Simulation summary

Calculations on ZnFeF4 in Cmmm with r²SCAN+U yield a density of 4.60 g/cm³ and an energy above competing phases of 7 meV/atom. Calculations on NiTe (nickel(II) telluride) in No. 166 with r²SCAN+rVV10 yield a formation energy of -0.18 eV/atom. In experiments on NiTe (P63/mmc), the formation enthalpy is -38 kJ/mol, or -0.197 eV/atom (298 K). Calculations on Li2Pt(OH)6 in P21/c with DFT (r2SCAN) yield a hole mass (at 2° from a) of 10 m_e, a hole mass (along b) of 16 m_e and a hole mass (at 2° from the normal to the ab plane) of 33 m_e. With r²SCAN+rVV10, we obtain for Ag2InGaTe4 in No. 82 an energy above hull of 2 meV/atom, a cohesive energy of 3.07 eV/atom, a density of 5.95 g/cm³ and a formation energy with spin-orbit coupling of -0.305 eV/atom.